compound, symmetry, method, remark, ΔEf [eV/atom]
monoclinic beryllium diphosphide, "C2/c, No. 15", r2SCAN meta-GGA, -, -0.40
monoclinic Cs₂CoFe₂O₆, "Cm, No. 8", HSE06 hybrid DFT, -, -1.55
tetragonal BaLaRu₂O₆, "P4/mmm, No. 123", MS-B86bl, doubtful: it includes the strain energy of another functional's geometry, -1.83
cubic NaIr₂, "Fd-3m, No. 227", DFT (PBEsol), -, 0.40
orthorhombic K₂ZnTe₂, "Ibam, No. 72", r2SCAN+rVV10, -, -1.03
tetragonal Ti₂FeIr₂CoAl₂, "P-4m2, No. 115", HSE06 hybrid DFT, -, -0.92
monoclinic Cs₂ThCl₄IBr, "Cm, No. 8", PBEsol+SOC, doubtful: it includes the strain energy of another functional's geometry, -2.04
cubic NbOsP, "F-43m, No. 216", MACE-MPA-0 (machine-learned potential), -, -0.20
tetragonal YScIn, "P4/nmm, No. 129", HSE06 hybrid DFT, doubtful: it includes the strain energy of another functional's geometry, -0.47
LiZn4AlSe6, P3, r2SCAN+rVV10, -, -0.95
SrSbF5, P21/c, r2SCAN meta-GGA, -, -3.21
Sr3SnS, Pm-3m, RPA@r2SCAN, -, -1.25
GaV4S8, F-43m, r2SCAN+D3, -, -1.15
monoclinic NiPtGeO₅, "P2₁/c, No. 14", r2SCAN+U, -, -1.28
monoclinic Cd₃Al₂GaSb₃Te₃, "Cm, No. 8", DFT-LDA, doubtful: it includes the strain energy of another functional's geometry, -0.22
cubic Ag₄Hf₃S₈, "P4₃32, No. 212", r2SCAN meta-GGA, -, -1.09